DFT results

When RbPbVO$_4$ (space group P2$_1$/m, #11) is calculated with r2SCAN, the nearest neighbours (V–O) is 1.68 Å, the nearest neighbours (Pb–O) is 2.30 Å and the nearest neighbours (Rb–O) is 2.94 Å.

When C18H14N2S4 (space group P21/c) is calculated with r²SCAN+rVV10, the nearest neighbours (C–H) is 1.08 Å, the nearest neighbours (C–C) is 1.37 Å, the nearest neighbours (C–N) is 1.37 Å and the nearest neighbours (C–S) is 1.72 Å.

When Ho$_3$Rh$_3$Ga$_8$ (space group Immm, #71) is calculated with r2SCAN, the nearest neighbours (Ga–Ga) is 2.52 Å, the nearest neighbours (Rh–Ga) is 2.53 Å, the nearest neighbours (Ho–Rh) is 2.94 Å and the nearest neighbours (Ho–Ga) is 3.01 Å.

We ran r2SCAN on Y$_3$PdIn$_2$Al$_3$ (space group P-62m, #189) and found that its nearest neighbours (Pd–Al) is 2.74 Å, its nearest neighbours (In–Al) is 2.86 Å and its nearest neighbours (Y–Pd) is 2.91 Å.

We ran r2SCAN on K2Sn(SO4)2 (space group R-3m) and found that its nearest neighbours (S–O) is 1.47 Å, its nearest neighbours (Sn–O) is 2.59 Å and its nearest neighbours (K–O) is 2.66 Å.

When Ba3Pd2Ag (space group R-3c) is calculated with r2SCAN, the nearest neighbours (Pd–Ag) is 2.73 Å and the nearest neighbours (Ba–Pd) is 3.24 Å.

When TiTa$_6$Mo$_2$ (space group C2/m, #12) is calculated with r2SCAN, the nearest neighbours (Ta–Mo) is 2.73 Å and the nearest neighbours (Ti–Mo) is 2.82 Å.

We ran r2SCAN on Ti$_3$Cu$_3$Ga$_2$ (space group Pmmm, #47) and found that its nearest neighbours (Cu–Cu) is 2.60 Å, its nearest neighbours (Ti–Ga) is 2.61 Å and its nearest neighbours (Ti–Cu) is 2.62 Å.